DFT results

Crystal; Symmetry; Functional; Cell volume per atom [Å³/atom]
orthorhombic Ac3As2Se; Immm, #71; r2SCAN+rVV10; 32